Computed values

When HoNi4B [P6/mmm, no. 191] is calculated with DFT-r2SCAN (remark: metallic, and in good metals electrons carry most of the heat), the electron thermal conductivity k_e at room temperature (WF law) is 40 W m-1 K-1, the Pugh's ratio B/G is 2.09, the longitudinal wave velocity is 5.56 km s⁻¹, the transverse sound velocity is 3.01 km s⁻¹, the v_m is 3.35 km s⁻¹, the θ_Debye is 436 K and the minimum lattice thermal conductivity is 1.2 W m-1 K-1. When CaNi2P4 [I4/mmm, no. 139] is calculated with DFT-r2SCAN (remark: metallic, and in good metals electrons carry most of the heat), the electronic contribution to the thermal conductivity (WF law, PBEsol, 300 K) is 15 W m-1 K-1, the Pugh's ratio B/G is 2.36, the longitudinal wave velocity is 6.66 km s⁻¹, the transverse sound velocity is 3.47 km s⁻¹, the v_m is 3.88 km s⁻¹, the θ_Debye is 456 K and the minimum lattice thermal conductivity is 1.2 W m-1 K-1. When La3RhIn3Sn2 [P-62m] is calculated with DFT-r2SCAN (remark: metallic, and in good metals electrons carry most of the heat), the κ_e at room temperature (Wiedemann–Franz, PBEsol+SOC) is 16 W m-1 K-1, the Pugh's ratio B/G is 1.55, the longitudinal wave velocity is 3.95 km s⁻¹, the transverse sound velocity is 2.33 km s⁻¹, the v_m is 2.58 km s⁻¹, the θ_Debye is 257 K and the minimum lattice thermal conductivity is 0.53 W m-1 K-1. We ran DFT-r2SCAN on Rh2Al5 [P6_3/mmc, no. 194] (at 300 kelvin) (remark: metallic, and in good metals electrons carry most of the heat; the lattice part leaves out scattering by electrons, so may be too high) and found that its electron thermal conductivity k_e at room temperature (WF law) is 32 W m-1 K-1, its phonon thermal conductivity is 5.2 W m-1 K-1, its lattice thermal conductivity κ_l in the absence of isotopic disorder is 5.2 W m-1 K-1, its lattice thermal conductivity κ_L for 100 nm grains is 3.5 W m-1 K-1, its lattice thermal diffusivity (D_lat) is 2.2 mm²/s, its heat capacity at constant volume (C_v) is 2.43 MJ/(m³ K) and its heat-capacity-weighted mean anharmonic linewidth relative to frequency (%) is 1.4. We ran DFT-r2SCAN on BaPdZnGa [R3m, no. 160] (remark: metallic, and in good metals electrons carry most of the heat) and found that its electron thermal conductivity k_e at room temperature (WF law) is 20 W m-1 K-1, its Pugh's ratio B/G is 2.75, its longitudinal wave velocity is 3.55 km s⁻¹, its transverse sound velocity is 1.76 km s⁻¹, its v_m is 1.97 km s⁻¹, its θ_Debye is 202 K and its minimum lattice thermal conductivity is 0.46 W m-1 K-1. We ran DFT-r2SCAN on Y3TaN4 [Cmmm] (remark: metallic, and in good metals electrons carry most of the heat) and found that its electronic contribution to the thermal conductivity (WF law, PBEsol, 300 K) is 33 W m-1 K-1, its Pugh's ratio B/G is 1.38, its longitudinal wave velocity is 7.21 km s⁻¹, its transverse sound velocity is 4.38 km s⁻¹, its v_m is 4.83 km s⁻¹, its θ_Debye is 609 K and its minimum lattice thermal conductivity is 1.6 W m-1 K-1. We ran DFT-r2SCAN on phi-AgIn2 [I4/mcm] (remark: metallic, and in good metals electrons carry most of the heat) and found that its electron thermal conductivity k_e at room temperature (WF law) is 56 W m-1 K-1, its Pugh's ratio B/G is 3.97, its longitudinal wave velocity is 3.12 km s⁻¹, its transverse sound velocity is 1.36 km s⁻¹, its v_m is 1.53 km s⁻¹, its θ_Debye is 162 K and its minimum lattice thermal conductivity is 0.41 W m-1 K-1. When Ge3Te4 [R-3m, no. 166] is calculated with Boltzmann equation in the hybrid HSE06+D3 (remark: without scattering by electrons; metallic, and in good metals electrons carry most of the heat; the lattice part leaves out scattering by electrons, so may be too high), the electronic thermal conductivity at room temperature from the Wiedemann–Franz law (r2SCAN) is 10.00 W m-1 K-1, the max/min LTC anisotropy at room temperature (DFT-HSE06 + BTE) is 2.42, the lowest principal lattice thermal conductivity (LTC) at room temperature from an HSE06 phonon BTE calculation is 1.37 W m-1 K-1 and the HSE06 lattice thermal conductivity κ_lat at room temperature, averaged over x, y and z is 2.7 W m-1 K-1.